{"compound": "GaVCGe", "space_group": "P3m1", "method": "MACE-MPA-0 (machine-learned potential)", "unit cell volume (Z = 2) [Å³]": 123.3}
{"compound": "wurtzite CdS", "method": "GGA-PBEsol", "unit cell volume [Å³]": 98.82, "number of atoms in the cell": 4}
{"compound": "FeNiF6", "space_group": "R-3", "method": "GGA-PBEsol", "unit cell volume (hexagonal axes) [Å³]": 283.6, "number of atoms in the cell": 24, "volume per atom [Å³]": 11.82}
{"compound": "Ag2InGaTe4", "space_group": "I-4", "method": "HSE06", "unit cell volume [Å³]": 520.3, "number of formula units Z": 2}
{"compound": "Cu3ZnO4", "space_group": "Pmmm", "method": "LDA", "unit cell volume [Å³]": 72.57, "number of atoms in the cell": 8, "volume per atom [Å³]": 9.072}
{"compound": "MgSc3O", "space_group": "Cmcm", "method": "SevenNet-0 (machine-learned potential)", "remark": "doubtful: it relaxed to a cell whose proportions differ from the given one's by over 8%", "unit cell volume (20 atoms) [Å³]": 358.2, "volume per atom [Å³]": 17.91}
{"compound": "TaVMn", "space_group": "Imma", "method": "HSE06", "unit cell volume (12 atoms) [Å³]": 165.6, "volume per atom [Å³]": 13.80}
{"compound": "rock-salt PbTe", "space_group": "Fm-3m", "method": "LDA", "unit cell volume [Å³]": 257.6, "number of formula units Z": 4, "volume per atom [Å³]": 32.20}
{"compound": "Zn3CdO4", "space_group": "P-43m", "method": "GGA-PBE", "unit cell volume [Å³]": 106.7, "number of formula units Z": 1}
{"compound": "Ag2Nb(S2)(P2S6)", "space_group": "Pnma", "method": "B3LYP", "unit cell volume [Å³]": 2443, "number of formula units Z": 8, "volume per atom [Å³]": 23.49}
{"compound": "Cs2SnICl5", "space_group": "I4mm", "method": "PET-MAD-S 1.6 (machine-learned potential)", "unit cell volume [Å³]": 621.4, "number of atoms in the cell": 18, "volume per atom [Å³]": 34.52}
{"compound": "In2GaAl3P2N4", "space_group": "P1", "method": "PET-OMat-S+D3(BJ) (machine-learned potential)", "unit cell volume [Å³]": 177.3, "number of atoms in the cell": 12, "volume per atom [Å³]": 14.77}